ZrNb₂Mn₃ (space group I4/mmm, no. 139) by r2SCAN → formation energy 0.05 eV/atom
Sn₃GeO₈ (space group Immm, no. 71), holes by r²SCAN+SOC → Seebeck coefficient at 900 K (doping 1e+18 per cm³) 701 μV/K, Seebeck coefficient at 900 K (doping 1e+19 per cm³) 503 μV/K, Seebeck coefficient at 900 K (doping 1e+20 per cm³) 308 μV/K, Seebeck coefficient at 900 K (doping 1e+21 per cm³) 138 μV/K
ZrMn3Ni12 (space group P4/mmm) by r2SCAN → mean Bader basin volume (Zr) 11.7 Å³, mean Bader basin volume (Mn) 10.2 Å³, mean Bader basin volume (Ni) 11.9 Å³
Cs2Y2S3Te (space group P3m1), -1.5% biaxial strain in the (0001) plane by PBEsol → static dielectric constant 13.2
N in place of As at the interface of In0.25Ga0.75As on GaAs(001), 1.56×10¹⁴ per cm² by HSE06 → segregation energy (from the interior of GaAs) -0.15 eV, segregation energy (from the interior of In0.25Ga0.75As) 0.00 eV, partition energy (inside In0.25Ga0.75As less inside GaAs) -0.15 eV, shift of the band offsets (In0.25Ga0.75As less GaAs) 0.04 eV
Rb₂Ga₂SiGe (space group P6̄m2, no. 187) by PBEsol → lowest optical phonon at the zone centre (negative if imaginary) 43.04 cm⁻¹
NaBeB3O6 (space group Pna21), electrons by r²SCAN+SOC → Seebeck coefficient at 900 K (doping 1e+18 per cm³) -572 μV/K, Seebeck coefficient at 900 K (doping 1e+19 per cm³) -375 μV/K, Seebeck coefficient at 900 K (doping 1e+20 per cm³) -187 μV/K
Y₂Ni₃Sn₅ (space group Cmc2₁, no. 36) by r2SCAN → states at the Fermi level per eV per atom of its element (Y 4d) 0.43, states at the Fermi level per eV per atom of its element (Ni 3d) 0.39, states at the Fermi level per eV per atom of its element (Sn 5s) 0.076, states at the Fermi level per eV per atom of its element (Sn 5p) 0.22
HfTiS₃Se (space group Cm, no. 8), applied [001]–[010] shear of +1.8% by r²SCAN+D3(BJ) → energy relative to the unstrained cell 1.236 meV/atom, shear stress 1.021 GPa
Ca₂Pt₃PdAl₄ (space group P4̄m2, no. 115), point defect Ag(Pt) (4-fold site), 1 of 12 replaced by PBEsol → density of states within about 0.4 eV of the Fermi level 0.508 states/eV per atom
Pb₈Ti₁₅MoO₄₀ (space group Pm, no. 6) by r²SCANh → formation energy -2.76 eV/atom
a-Si-Y-La-Ti-O-N (cation ratio Si:Y:La:Ti = 48:31:13:8, N/(N+O) = 0.32) by a learned potential → density 4.218 g/cm³, number density 74.427 atoms/nm³, mean coordination of the cations 5.330